{"compound": "popovite (Cu5O2(AsO4)2)", "method": "the RPA on the spins' coupling (on r2SCAN+U's orbitals)", "E_AFM − EFM (RPA) [meV per magnetic atom]": -10}